Computed values

Q: What does r2SCAN give for CuAu-ordered GaAlAs₂ (P4̄m2)?
A: The magnetic moment per formula unit is 0.00 μB.

Task: estimate the r2SCAN result for Fe2Pd3Pt2 (Cmmm).
Answer: magnetic moment per formula unit 0.00 μB

Task: estimate the r2SCAN result for Fe2SN3 (Pm) (remark: doubtful: the cell isn't fully relaxed; another spin order may be lower).
Answer: magnetic moment per formula unit 2.18 μB

Task: estimate the PBEsol+SOC result for MnGeF₄ (R3̄m) (remark: another spin order may be lower).
Answer: magnetic moment per formula unit 5.00 μB

Q: What does vdW-DF-cx give for Hf5Co3 (P4/mmm) (remark: another spin order may be lower)?
A: The magnetic moment per formula unit is 0.58 μB.

Task: estimate the r²SCAN+rVV10 result for CrTeBr (C2/m) (remark: another spin order may be lower).
Answer: magnetic moment per formula unit 3.0 μB

Q: What does r²SCAN+U give for K₂CoPdF₆ (R3̄)?
A: The magnetic moment per formula unit is 1.0 μB.

Q: What does r²SCAN+U give for Ca₈La₈Fe₈Sn₇SiO₄₈ (P1)?
A: The magnetic moment per formula unit is 0.00 μB.

Task: estimate the r²SCAN+U result for HfW24O50 (P1) (remark: the magnetic order is undecided).
Answer: magnetic moment per formula unit 0.00 μB

Q: What does PBE0 give for Gd₅Si₃ (P6₃/mcm)?
A: The magnetic moment per formula unit is 38.0 μB.

Q: What does r²SCAN+rVV10 give for NiPtTe₃ (R3̄m)?
A: The magnetic moment per formula unit is 0.00 μB.

Task: estimate the PBE result for CaTa₂O₆ (Pmc2₁).
Answer: magnetic moment per formula unit 0.00 μB

Q: What does PBEsol give for ScWNi (Imma)?
A: The magnetic moment per formula unit is 0.11 μB.

Q: What does r2SCAN give for Th2Cu2Sn (P4/mbm)?
A: The magnetic moment per formula unit is 0.00 μB.

Q: What does r²SCAN+U+rVV10 give for Tl₃MnCl₇ (P4/mbm)?
A: The magnetic moment per formula unit is 3.00 μB.

Q: What does revPBE give for FeNiF4 (Cmmm)?
A: The magnetic moment per formula unit is 2.37 μB.